We ran r2SCAN+rVV10 on cyclopentadienylzirconium tribromide [P-1] and found that its energy above hull is 88 meV/atom, its cohesive energy is 4.83 eV/atom and its density is 3.24 g/cm³. When scandium metaphosphate [Cc] is calculated with DFT-r2SCAN, the energy above hull is 8 meV/atom, the cohesive energy is 5.74 eV/atom and the density is 2.70 g/cm³. Experiment gives ScP3O9 (I-43d) a density of 2.48 g/cm³.